Simulation summary

Q: What does r²SCAN give for RbBaPdF₆ (rubidium barium palladium fluoride) [Imma, #74]?
A: The electron effective mass is 2.20 mₑ.

Task: estimate the r²SCAN result for SrBe₂Si₂O₇ [Pmn2₁, #31].
Answer: average volume per atom 10.7 Å3/atom

Q: What does r2SCAN+rVV10 give for CoPtPdCu [P4mm]?
A: The density of states within about 0.4 eV of the Fermi energy is 0.719 states/eV per atom, the spin polarization ratio near the Fermi energy is -53.51 % and the largest atomic spin magnetic moment is 2.222 μB.

Q: What does r²SCAN give for Hf₃IrAl₃Ge₂ (hafnium iridium aluminum germanide) [P-62m, #189]?
A: The main component Vzz of the EFG tensor at Al is -2.41 ×10²¹ V/m² and the asymmetry parameter of the electric field gradient at Al is 0.36.

Task: estimate the r²SCAN result for Sr₂LaMg₂In₂ intermetallic [R-3m, #166].
Answer: interband part of Im ε(ω) at a photon energy of 3 eV 6.8 and interband part of Im ε(ω) at a photon energy of 5 eV 4.3

Q: What does r2SCAN+rVV10 with HSE06 band edges give for the K(Cu) defect in KCu₂NbSe₄ (potassium copper niobium selenide) [Ama2, #40] (Wyckoff site 4b, x = 0.25, y = 0.39, z = 0.25, growth conditions minimizing the defect formation energy)?
A: The charge-state 0 formation energy (EF at the VB maximum) is 1.86 eV.

Task: estimate the r²SCAN result for ZrIrGa intermetallic [P-62m, #189].
Answer: maximum ρλ over the transport axes 28.6 ×10⁻¹⁶ Ω m²

Q: What does r²SCAN give for MnCoRhSi (manganese cobalt rhodium silicide) [F-43m, #216]?
A: The minimum Co–Si interatomic distance is 2.51 Å, the minimum Mn–Co interatomic distance is 2.51 Å and the minimum Mn–Rh interatomic distance is 2.51 Å.

Task: estimate the r²SCAN result for BaYF6 [P-1].
Answer: E_above_hull 81 meV/atom, crystal binding energy relative to isolated atoms 5.20 eV per atom and mass density 4.68 g/cm^3

Q: What does r2SCAN with HSE06 band edges give for the a-HfO₂/crystalline zirconium carbide interface, with 4.5 interfacial O atoms per nm² (remark: a learned potential made the glass; doubtful)?
A: The Schottky barrier Φp is 4.58 eV.

Task: estimate the r²SCAN result for the 99Ru Mössbauer spectrum of Li4PtRuO6 [C2].
Answer: isomer shift at Ru nuclei with respect to a metallic Ru absorber -0.26 mm/s, Ru Mössbauer quadrupole coupling constant e²qQ 1.64 mm/s, main component Vzz of the EFG tensor at Ru 21.2 ×10²¹ V/m² and asymmetry parameter of the electric field gradient at Ru 0.17

Task: estimate the r²SCAN result for half-Heusler ErNiSb [F-43m, #216].
Answer: k²_max (thickness-shear mode) 1.1 %, maximum e31,f of a clamped film 0.39 C m⁻² and largest piezoelectric energy harvesting (PEH) figure of merit 0.87 GPa

Q: What does r²SCAN give for BeGeP2 [I-42d]?
A: The ΔE (α-NaFeO₂ type − this phase) is 568 meV/atom.

Q: What does HSE06 give for RbAuPaTe3 [Cmcm]?
A: The theoretical band-gap energy is 1.67 eV.

Q: What does HSE06 + spin-orbit coupling give for conduction-band electrons in Mg₂Ir₅SiB₂ [P4/mbm, #127]?
A: The thermoelectric power at 600 K and a carrier density of 1e+18 cm⁻³ is 7 μV K⁻¹, the thermoelectric power at 600 K and a carrier density of 1e+19 cm⁻³ is 7 μV K⁻¹ and the thermoelectric power at 600 K and a carrier density of 1e+21 cm⁻³ is 11 μV K⁻¹.

Task: estimate the r2SCAN+U result for manganese chromate [Cmcm, #63] (T = 600 K).
Answer: κph 3.2 W/m·K, isotopically pure lattice thermal conductivity 3.2 W/m·K, lattice thermal conductivity of a polycrystal with 100 nm grains 2.7 W/m·K, phonon thermal diffusivity Dph 1.1 mm²/s, volumetric heat capacity at constant volume 2.97 MJ/(m³ K) and heat-capacity-weighted anharmonic linewidth-to-frequency ratio in percent 4.6

Task: estimate the r²SCAN result for HoBi₂O₄Cl [P4/mmm, #123].
Answer: ω_max 596 1/cm, first moment of the normalized phonon density of states 261 1/cm, Debye temp. (from avg. phonon frequency) 500 K, widest gap in the phonon density of states 0 1/cm, zero-point vibrational energy 48.5 meV/atom and cv at 298 K 0.249 J g⁻¹ K⁻¹

Task: estimate the r²SCAN result for CsNdNb₂O₇ (cesium neodymium niobium oxide) [P4/mmm, #123].
Answer: K/μ 1.77, compressional wave velocity 5.10 km s⁻¹, shear wave velocity 2.90 km s⁻¹, Debye sound velocity vD 3.22 km s⁻¹, Debye temperature (ΘD) 384 K and glass limit of κ_lat 0.97 W/m·K

Q: What does r²SCAN give for a (1 1 0) slab of Heusler YPd₂Bi (top layer YPd₂Bi, then YPd₂Bi)?
A: The electron work function is 3.74 eV.

Q: What does PET-MAD-S 1.6 (machine-learned potential) give for Mg₃HgS₃Te [Pmm2, #25]?
A: The wavenumber of the lowest-lying optical phonon at the Brillouin zone centre (negative if imaginary) is 33.39 1/cm.

Q: What does r²SCAN give for Ba₅Ga₅Si (barium gallium silicide) [P-6m2, #187]?
A: The plasma frequency ωp is 2.43 eV, the rms electron group velocity at EF is 4.08 ×10⁵ m/s, the bulk resistivity × electron mean free path is 37.5 ×10⁻¹⁶ Ω m², the minimum plasma frequency is 2.19 eV, the max. plasma freq. is 2.55 eV and the ρ × λ (best axis) is 36.1 ×10⁻¹⁶ Ω m².

Task: estimate the r2SCAN+U+rVV10 result for molybdenum oxytrichloride [P2₁/c, #14] (remark: without LO-TO splitting).
Answer: highest phonon wavenumber at q = 0 (without LO–TO splitting) 1049 1/cm

Q: What does r²SCAN give for MoMnIrSi (molybdenum manganese iridium silicide) [F-43m, #216]?
A: The magnetisation μ0M is 0.45 T and the P(EF) is 75 %.

Q: What does r²SCAN give for SrCaSn₄ intermetallic [F-43m, #216]?
A: The electron occupation of the 5s subshell per tin atom is 1.6, the tin 5s band centre (filled states only, Fermi level at zero) is -6.93 eV, the electron occupation of the 5p subshell per tin atom is 2.9 and the tin 5p band centre (filled states only, Fermi level at zero) is -3.02 eV.

Q: What does r²SCAN give for the (10-10) surface of Mg4Rh2Ag3 [P-3m1] (15.4 Å film)?
A: The density of states within about 0.2 eV of the Fermi energy is 0.361 states/eV per atom.

Task: estimate the PBEsol result for AcZn₂VN₄ (actinium zinc vanadium nitride) [I-42m, #121].
Answer: static dielectric constant ε0 22.8

Task: estimate the r2SCAN+rVV10 result for YbCd₂Sb₂ (ytterbium cadmium antimonide) [P-3m1, #164].
Answer: mean Yb Bader volume 18.6 Å^3, mean Cd Bader volume 23.3 Å^3 and mean Sb Bader volume 37.0 Å^3

Task: estimate the LAK result for Rb₄Mg₂SnSi (rubidium magnesium tin silicide) [Amm2, #38] (lattice fixed to that of Cs₄Mg₂SnSi).
Answer: theoretical band-gap energy 0.25 eV

Q: What does r2SCAN with HSE06 band edges give for the Liᵢ defect in palladium sulfate [C2/c, #15] (remark: further charges may be stable)?
A: The full width at half maximum of the emission band at 300 K for hole capture at charge 0 is 0.52 eV.

Q: What does r²SCAN give for VRhAs (vanadium rhodium arsenide) [Pnma, #62] (T = 600 K)?
A: The 50% thermal conductivity accumulation frequency at 100 nm grain size is 85 1/cm and the 90% thermal conductivity accumulation frequency at 100 nm grain size is 174 1/cm.

Q: What does r2SCAN+rVV10 give for bismuth(0001) covered by Ta₂GaC(0001)?
A: The ideal work of separation is 1.67 J/m², the shortest distance across the interface is 2.80 Å and the ΔΦ (Ta₂GaC relative to Bi) is 1.07 eV.

Q: What does r2SCAN+rVV10 give for Rb6SrCl8 [Fm-3m]?
A: The Bader partial charge averaged over Rb sites is 0.86 e, the Bader partial charge averaged over Sr sites is 1.61 e and the Bader partial charge averaged over Cl sites is -0.85 e.